According to HSE06 hybrid DFT, rhombohedral Au3NbS3Te [R3m] has a cell volume V (hexagonal axes) of 653.7 Å³, a number of atoms in the cell of 24 and a volume per atom of 27.24 Å³.

At the r2SCAN meta-GGA level, monoclinic CsTi5O8 [Pm] shows a cell volume V (28 atoms) of 363.4 Å³.

According to GGA-PBEsol, tetragonal ZrNb2CN2 [I4/mmm] has a cell volume V of 133.9 Å³ and a number of formula units Z of 2.

According to GGA-PBEsol, orthorhombic CuPS2 [Amm2] has a cell volume V (8 atoms) of 123.2 Å³ and a volume per atom of 15.40 Å³.

At the PET-OMat-S (machine-learned potential) level, rhombohedral Si5P6O25 [R-3] shows a cell volume V (hexagonal axes) of 1339 Å³ and a number of atoms in the cell of 108.

According to r2SCAN meta-GGA, AgO [P42/mmc] has a cell volume V (4 atoms) of 58.06 Å³.

At the r2SCAN meta-GGA level, monoclinic Cu5AsSe6 [C2/m] shows a cell volume V of 430.1 Å³, a number of formula units Z of 2 and a volume per atom of 17.92 Å³.

At the r2SCAN meta-GGA level, tetragonal Pb2OPo [P4/nmm] shows a cell volume V of 224.7 Å³, a number of atoms in the cell of 8 and a volume per atom of 28.09 Å³.